DFT results

r2SCAN predicts that KMn2N2 in I4/mmm has a volume of the unit cell of 151.3 Å³ and a number of atoms in the cell of 10.

HSE03 gives HfMoGe2 in Imm2 a volume of the unit cell of 144.7 Å³ and a number of atoms in the cell of 8.

PET-OMAD-S+D3(BJ) (machine-learned potential) predicts that WSeTe in Pm has a volume of the unit cell (Z = 2) of 127.2 Å³.

HSE06+D3 gives Mg3CdTe3S in R3m a volume of the unit cell (hexagonal axes) of 709.0 Å³ and a number of formula units Z of 3.

r2SCAN predicts that Fe3Ge8Te8 in Cm has a volume of the unit cell of 971.3 Å³ and a number of atoms in the cell of 38.

rev-vdW-DF2 predicts that VTi2S2Se4 in P3m1 has a volume of the unit cell of 185.8 Å³ and a number of formula units Z of 1.

PBE0 predicts that LiReO4 (lithium perrhenate) in I4_1cd has a volume of the unit cell of 1455 Å³, a number of formula units Z of 16 and a volume per atom of 15.16 Å³.

r2SCAN predicts that scandium aluminate perovskite has a volume of the unit cell (Z = 4) of 191.4 Å³ and a volume per atom of 9.570 Å³.

PBE gives Sr2HfSnO6 in I4/m a volume of the unit cell of 276.4 Å³, a number of formula units Z of 2 and a volume per atom of 13.82 Å³.

r²SCAN+rVV10 predicts that C16H11NO2 in P-1 has a volume of the unit cell (60 atoms) of 559.8 Å³.

PBEsol gives BaCuO2 (barium cuprate) in P2_1/m a volume of the unit cell of 128.7 Å³ and a number of formula units Z of 2.

PET-MAD-S 1.6 (machine-learned potential) predicts that YIn2N3 in P-3m1 has a volume of the unit cell of 79.04 Å³, a number of atoms in the cell of 6 and a volume per atom of 13.17 Å³.

rVV10 predicts that GeH2Br2 (dibromogermane) in C2/c has a volume of the unit cell of 870.3 Å³ and a number of formula units Z of 8.

SCAN gives BaSr2Zr2PbO9 in P3m1 a volume of the unit cell of 221.3 Å³, a number of atoms in the cell of 15 and a volume per atom of 14.76 Å³.

SevenNet-0 (machine-learned potential) predicts that SrCa2Cu3O6 in C2/m has a volume of the unit cell (24 atoms) of 301.8 Å³.

r2SCAN gives Ni3Zn2B in Immm a volume of the unit cell (Z = 4) of 253.4 Å³.

r2SCAN gives inverse spinel nickel ferrite in Imma a volume of the unit cell of 286.7 Å³ and a number of atoms in the cell of 28.

MACE-MPA-0 (machine-learned potential) predicts that Zr5AlPb2 in I4/mcm has a volume of the unit cell (Z = 4) of 724.0 Å³ and a volume per atom of 22.62 Å³.

SevenNet-l3i5 (machine-learned potential) predicts that RhCu in Amm2 has a volume of the unit cell (12 atoms) of 157.5 Å³.

r2SCAN gives Ir2GaGe3 in Cm a volume of the unit cell of 199.3 Å³ and a number of formula units Z of 2.

RPBE predicts that Be5Zr in P6/mmm has a volume of the unit cell of 63.79 Å³ and a number of atoms in the cell of 6.

PBEsol predicts that SiGeC2 in P-4m2 has a volume of the unit cell (4 atoms) of 44.37 Å³.

MACE-MPA-0 (machine-learned potential) predicts that Mo2Ir3Pt3 in Pm has a volume of the unit cell of 118.6 Å³ and a number of atoms in the cell of 8.

r²SCAN+rVV10 predicts that BaB2S4 in R-3 has a volume of the unit cell (hexagonal axes) of 1514 Å³ and a number of formula units Z of 9.

PBEsol gives Cu2ZnZrS4 in I-42m a volume of the unit cell (16 atoms) of 310.4 Å³.

r2SCAN predicts that Sr3YScAs4 in P2_1/m has a volume of the unit cell of 532.4 Å³ and a number of atoms in the cell of 18.

r²SCAN+rVV10 predicts that ScCl (scandium monochloride) in R-3m has a volume of the unit cell (hexagonal axes, Z = 6) of 279.4 Å³.

r2SCAN gives Cd2VO3(PO4) in P2_1 a volume of the unit cell (22 atoms) of 288.9 Å³.

PBEsol predicts that AgWO3 in Pm-3m has a volume of the unit cell of 59.10 Å³ and a number of formula units Z of 1.

rev-vdW-DF2 predicts that TiTaWN3 in Pm has a volume of the unit cell (Z = 2) of 121.8 Å³.

PET-MAD-S 1.6 (machine-learned potential) predicts that TaVO5 in P2_1/m has a volume of the unit cell of 180.5 Å³, a number of atoms in the cell of 14 and a volume per atom of 12.89 Å³.

GFN1-xTB (tight binding) gives wurtzite indium phosphide a volume of the unit cell of 106.8 Å³ and a number of atoms in the cell of 4.